First-principles data

With r2SCAN, we obtain for Sc2In2AlN5 (R3m) (R3m order with 25% unlike pairs) an energy per atom referenced to the R-3m-ordered phase with 0% unlike pairs of 10.94 meV/atom.